Calculated properties

KCuPO4·H2O (P21/c)
functional: HSE06
calculated smallest direct band-gap energy Eg,dir: 4.05 eV